Calculated properties

delafossite CuFeO₂ in R3̄m by r2SCAN meta-GGA => volume of the conventional unit cell (hexagonal axes, Z = 3) 135.8 Å³, volume per atom 11.32 Å³
C14 SrMg2 in P63/mmc by GGA-PBEsol => volume of the conventional unit cell (12 atoms) 365.4 Å³
CsAcTe₂ in P6₃/mmc by HSEsol => volume of the conventional unit cell (8 atoms) 356.8 Å³, volume per atom 44.60 Å³
Ba₂AsP₅ in Cm by r2SCAN+rVV10 => volume of the conventional unit cell 396.0 Å³, number of formula units Z 2
La2InSe4Cl in Pbam by r2SCAN+rVV10 => volume of the conventional unit cell (16 atoms) 397.9 Å³
GaTaC2 in P63mc by RPBE => volume of the conventional unit cell 110.9 Å³, number of atoms in the cell 8
ScHI2 in Cmcm by rVV10 => volume of the conventional unit cell (Z = 4) 386.3 Å³, volume per atom 24.15 Å³
Hf₂CN in R3̄m by optB88-vdW => volume of the conventional unit cell (hexagonal axes) 145.3 Å³, number of formula units Z 3, volume per atom 12.11 Å³
RuSe₄ in C2/m by GGA-PBEsol => volume of the conventional unit cell (Z = 2) 205.1 Å³
AsTe in Fm-3m by GGA-PBEsol => volume of the conventional unit cell 199.8 Å³, number of formula units Z 4, volume per atom 24.97 Å³
AgSbSn₂ in P4/mmm by r2SCAN+rVV10+SOC => volume of the conventional unit cell (Z = 1) 96.25 Å³
Co2AlSi in Fm-3m by HSE06 hybrid DFT => volume of the conventional unit cell (16 atoms) 172.6 Å³
La4As3 in R-3m by r2SCAN+rVV10 => volume of the conventional unit cell (hexagonal axes) 678.5 Å³, number of atoms in the cell 21
ordered In₀.₇₅Ga₀.₂₅N in C2/m by PET-MAD-S 1.6 (machine-learned potential) => volume of the conventional unit cell 378.5 Å³, number of atoms in the cell 32
Ba2NbSnO6 in Fm-3m by r2SCAN meta-GGA => volume of the conventional unit cell 597.8 Å³, number of atoms in the cell 40
Pb₂PtO₄ in Pbam by r2SCAN+rVV10 => volume of the conventional unit cell 441.6 Å³, number of atoms in the cell 28
SrB2O4 in Aea2 by r2SCAN+rVV10 => volume of the conventional unit cell (Z = 4) 338.0 Å³
Mn₅P₄ in I4/m by r2SCAN meta-GGA => volume of the conventional unit cell 273.8 Å³, number of atoms in the cell 18
CsSb₂S₄ in P1̄ by r2SCAN+rVV10 => volume of the conventional unit cell 395.2 Å³, number of formula units Z 2
ZrB3 in R-3m by r2SCAN meta-GGA => volume of the conventional unit cell (hexagonal axes) 444.5 Å³, number of formula units Z 12, volume per atom 9.260 Å³
antiperovskite Sc₃InN by r2SCAN meta-GGA => volume of the conventional unit cell 88.92 Å³, number of atoms in the cell 5
baddeleyite-type TiO₂ by GGA-PBEsol => volume of the conventional unit cell (12 atoms) 114.5 Å³
ε-InSe by vdW-DF3-opt2 => volume of the conventional unit cell (8 atoms) 236.9 Å³
Ti₃RuAl₂ in P4/mmm by HSE06 hybrid DFT => volume of the conventional unit cell (Z = 1) 91.38 Å³
Ag₂Si in R3̄m by HSE06 hybrid DFT => volume of the conventional unit cell (hexagonal axes, Z = 6) 316.8 Å³
IrRu4Ag3 in P3m1 by GGA-PBEsol => volume of the conventional unit cell 116.3 Å³, number of atoms in the cell 8
CoS in P4/nmm by r2SCAN+rVV10 => volume of the conventional unit cell 62.68 Å³, number of formula units Z 2
Na₇LiSe₄ in P4̄3m by r2SCAN+D3(BJ) => volume of the conventional unit cell 292.4 Å³, number of formula units Z 1, volume per atom 24.37 Å³
cubic Laves phase LaPt₂ by MS2 => volume of the conventional unit cell (24 atoms) 463.9 Å³, volume per atom 19.33 Å³
LiGaSe₂ in R3m by MACE-MPA-0+D3(BJ) (machine-learned potential) => volume of the conventional unit cell (hexagonal axes) 274.0 Å³, number of formula units Z 3
Zn₂BiBr in P3m1 by PBE+D3(BJ) => volume of the conventional unit cell 122.1 Å³, number of formula units Z 1, volume per atom 30.52 Å³
Mg₃BeTe₄ in P4̄3m by r2SCAN+rVV10 => volume of the conventional unit cell (Z = 1) 243.3 Å³